r2SCANh predicts that Ba4As2Se (space group I-42d) has a magnetic moment of 0.00 μB per formula unit. r2SCAN+rVV10 predicts that the chromium niobium selenide CrNbSe5 (space group P21/m) (remark: the magnetic order is undecided) has a magnetic moment of 2.86 μB per formula unit. DFT-r2SCAN predicts that CaCo2Ga3 intermetallic (space group P6/mmm) has a magnetic moment of 0.00 μB per formula unit. HISS predicts that CoB2O4 (space group C2/c) (remark: not the ground state) has a magnetic moment of 3.00 μB per formula unit. DFT-r2SCAN predicts that Co5Ni2Pt intermetallic (space group Pmmn) has a magnetic moment of 11.09 μB per formula unit. DFT-r2SCAN gives the potassium sodium indium oxide K2Na3InO4 (space group Pnnm) a magnetic moment of 0.00 μB per formula unit. DFT-r2SCAN predicts that the indium chromium oxide InCrO3 (space group R3c) has a magnetic moment of 3.0 μB per formula unit. DFT-PBEsol gives MgMn2Zn3S2Se4 (space group Cm) (remark: another spin order may be lower) a magnetic moment of 10.00 μB per formula unit. HSE06+D3 gives the bismuth indium selenide Bi3InSe6 (space group R3m) a magnetic moment of 0.00 μB per formula unit. DFT-r2SCAN gives Co2NiSi2 (space group P4/mbm) a magnetic moment of 0.00 μB per formula unit. mBEEF predicts that Co7RhNi2 (space group P3m1) (remark: another spin order may be lower) has a magnetic moment of 14.56 μB per formula unit. DFT-PBE predicts that K2TlBi intermetallic (space group Fm-3m) has a magnetic moment of 0.00 μB per formula unit. DFT-PBEsol gives ThCo2Sn2 intermetallic (space group P4/nmm) (remark: other calculations of this phase find no net moment) a magnetic moment of 0.65 μB per formula unit. r2SCAN+rVV10 predicts that the sodium strontium gold antimonide NaSrAu2Sb2 (space group P-3m1) has a magnetic moment of 0.00 μB per formula unit. r2SCAN+rVV10 predicts that the scandium niobium carbide Sc6Nb2C5 (space group R-3m) has a magnetic moment of 0.00 μB per formula unit. DFT-PBE predicts that B2 PuRu has a magnetic moment of 4.39 μB per formula unit. r2SCAN+rVV10 gives KLi2(OH)3 (space group Cmcm) a magnetic moment of 0.00 μB per formula unit. DFT-r2SCAN gives SrCaRu2Al2B (space group I4mm) a magnetic moment of 0.00 μB per formula unit. r2SCAN+U gives Ca3MnO4 (space group P2/c) a magnetic moment of 0.00 μB per formula unit. DFT-PBEsol gives Ce2O3 (space group P-3m1) (remark: other calculations of this phase find no net moment) a magnetic moment of 2.00 μB per formula unit. DFT-r2SCAN gives Cu3Ag3PbSn3Si6P12 (space group R3m) a magnetic moment of 0.00 μB per formula unit. DFT-r2SCAN predicts that the platinum ruthenium nitride Pt7RuN16 (space group R-3) has a magnetic moment of 0.00 μB per formula unit. r2SCAN+rVV10 predicts that rucklidgeite (PbBi2Te4) has a magnetic moment of 0.00 μB per formula unit. DFT-r2SCAN predicts that Ca3Al2Te2O12 (space group P1) has a magnetic moment of 0.00 μB per formula unit.